DFT results

When the magnesium zinc mercury selenide Mg₂ZnHgSe₄ in Cm (uniaxial strain ∥ [100]: +2%, transverse dimensions constant) is calculated with rSCAN, the computed smallest direct gap is 1.371 eV.

When BaSrSbF in P4/nmm (on the lattice of BaSrBiF) is calculated with DFT-LDA, the computed smallest direct gap is 0.987 eV.

We ran HSE06+D3(BJ) on HfSn3SSe7 in P3m1 and found that its computed smallest direct gap is 1.608 eV.

When C3H9ClSn in P21/m is calculated with PBE0, the computed smallest direct gap is 6.790 eV.

When ZnPb5Se6 in C2/m is calculated with AM05, the computed smallest direct gap is 0.872 eV.

We ran HSE06 hybrid DFT on the sodium magnesium yttrium iodide NaMgYI₆ in P312 (in the NaMgBiI₆ lattice) and found that its computed smallest direct gap is 3.908 eV.

When CN₂OS₂ in P2₁2₁2₁ is calculated with HSE06+D3(BJ), the computed smallest direct gap is 3.647 eV, the shear modulus (Hill average) is 4.98 GPa, the Young's modulus (Hill average) is 12.79 GPa and the Poisson's ratio (Hill average) is 0.283.

We ran HSE06 hybrid DFT on AgInSSe in R3̄m and found that its computed smallest direct gap is 0.838 eV and its hole mass (harmonic mean over directions) is 0.545 m_e.

When the barium magnesium oxide BaMgO₂ in P4/nmm is calculated with HSE06 hybrid DFT, the computed smallest direct gap is 4.366 eV.

We ran revTPSS on C₂H₇ClN₄O₅ in P2₁/c (under an applied pressure of 4 GPa) and found that its computed smallest direct gap is 5.128 eV.

We ran DFT (PBEsol) on calcium squarate (CaC₄O₄) in I4₁/amd (+1.6% [100] uniaxial strain) and found that its computed smallest direct gap is 3.784 eV.

When the calcium lanthanum tin oxide CaLa₂SnO₆ in R3 is calculated with HSE06 hybrid DFT, the computed smallest direct gap is 5.806 eV.